Calculated properties

Q: What does DFT (r2SCAN) give for the hydrogen interstitial ($\mathrm{H_{i}}$) in LuNiAl$_4$ [Cmcm]?
A: The binding energy of a single interstitial H atom is -0.33 eV, the excess volume of the cell with one added H atom over the pristine cell is 1.9 Å3 and the change in total magnetization of the cell upon insertion of one H atom is 0.00 μB.

Q: What does DFT (r2SCAN) give for interstitial H in LaErAl4 [F-43m] (remark: 4f moments left out)?
A: The binding energy of a single interstitial H atom is -0.12 eV, the excess volume of the cell with one added H atom over the pristine cell is 3.6 Å3 and the change in total magnetization of the cell upon insertion of one H atom is 0.00 μB.

Q: What does DFT (r2SCAN) give for the hydrogen interstitial ($\mathrm{H_{i}}$) in HfNiCuSi$_2$ [P4/nmm]?
A: The binding energy of a single interstitial H atom is -0.85 eV, the excess volume of the cell with one added H atom over the pristine cell is 2.2 Å3 and the change in total magnetization of the cell upon insertion of one H atom is 0.00 μB.

Q: What does DFT (r2SCAN) give for the hydrogen interstitial ($\mathrm{H_{i}}$) in Tb$_2$Ni$_2$Al [Immm] (remark: 4f moments left out)?
A: The binding energy of a single interstitial H atom is 0.40 eV, the excess volume of the cell with one added H atom over the pristine cell is 3.9 Å3 and the change in total magnetization of the cell upon insertion of one H atom is 0.00 μB.

Q: What does DFT-PBEsol give for the hydrogen interstitial ($\mathrm{H_{i}}$) in TbSc$_2$Ni$_3$Sb$_3$ [I$\bar{4}$m2] (remark: 4f moments left out)?
A: The binding energy of a single interstitial H atom is -0.78 eV, the excess volume of the cell with one added H atom over the pristine cell is 3.0 Å3 and the change in total magnetization of the cell upon insertion of one H atom is 0.00 μB.